## Ga₃Rh₄Mg₂ (space group C2/m)
DFT-r2SCAN results
ΔE_f: -0.67 eV per atom

## Na₂MnCO₇P (space group P2₁/m)
r²SCAN+U results
electron effective mass m*: 2.20 m_e